Computed values

Task: estimate the HSE06 result for orthorhombic CaVO3 (Pnma, #62).
Answer: heat of formation -2.77 eV per atom

Q: What does r2SCAN give for MoCoNi14 (Amm2)?
A: The volume is 10.8 Å3/atom.

Task: estimate the r2SCAN result for La2Pd4Pt2Si (I4/mmm).
Answer: resistivity–mean free path product along the worst axis 41.0 ×10⁻¹⁶ Ω m²

Q: What does r2SCAN give for MoNi2Pt5 (Pbam)?
A: The number of electrons in occupied 4d states per Mo atom is 5.1, the molybdenum 4d band centre (filled states only, Fermi level at zero) is -3.65 eV, the number of electrons in occupied 3d states per Ni atom is 8.8, the nickel 3d band centre (filled states only, Fermi level at zero) is -1.83 eV, the number of electrons in occupied 5d states per Pt atom is 8.9 and the platinum 5d band centre (filled states only, Fermi level at zero) is -3.86 eV.

Task: estimate the r2SCAN result for Sc2Pt2In3Al (Cm).
Answer: number of electrons in occupied 5p states per In atom 2.4, indium 5p band centre (filled states only, Fermi level at zero) -3.25 eV, number of electrons in occupied 3p states per Al atom 2.3 and aluminum 3p band centre (filled states only, Fermi level at zero) -3.50 eV

Q: What does r2SCAN+rVV10 give for the (0001) surface of HfW2O8 (P-31c)?
A: The surface IP is 9.19 eV.

Task: estimate the r2SCAN+rVV10 result for a film of cubic Si(100) on cubic BaO(100).
Answer: separation work 2.22 J/m^2, minimum interfacial distance 1.75 angstrom and interface dipole potential 4.06 eV

Q: What does r2SCAN+rVV10 give for ordered KTa0.5Nb0.5Te2 (P-6m2, #187)?
A: The density is 6.45 g cm⁻³, the energy above the convex hull of competing phases is 73 meV per atom and the energy of cohesion is 4.07 eV per atom.

Task: estimate the M06-SX result for Cs2SnCl4I2 (I4/mmm, #139).
Answer: calculated band gap 2.85 eV

Task: estimate the r2SCAN result for CsBa(CO3)F (P-6m2).
Answer: electron eff. mass (ab plane) 0.56 m₀ and electron effective mass along c 0.55 m₀

Q: What does r2SCAN+rVV10 shifted to the HSE06 gap give for K6Po2Se (Immm, #71)?
A: The calculated absorption onset relative to the band gap is 0.17 eV, the direct absorption edge (α = 10 μm⁻¹) is 3.28 eV, the direct absorption coefficient at 589 nm is 0.00 per μm and the ideal PCE at 0.5 μm absorber thickness (direct transitions only) is 11.7 %.

Task: estimate the TM result for a nanosheet of HfTa2Se6 (C2/m, #12) (thickness of 2 layers).
Answer: N(E) within ~0.2 eV of E_F 0.506 states/eV per atom